DFT results

| Compound | Symmetry | Method | Electronic contribution to the dielectric constant | n | Optical anisotropy Δn | Normal-incidence reflectivity from ε_∞ | Electronic contribution to the polarizability [Å³ per formula unit] |
|---|---|---|---|---|---|---|---|
| Ag2CdSiO4 | I-4, tetragonal | HSE06 | 4.01 | 2.00 | 0.025 | 0.111 | 12.7 |
| Ag3(NO3)2(N3) | Cmc21, orthorhombic | HSE06 | 3.37 | 1.84 | 0.453 | 0.087 | 18.9 |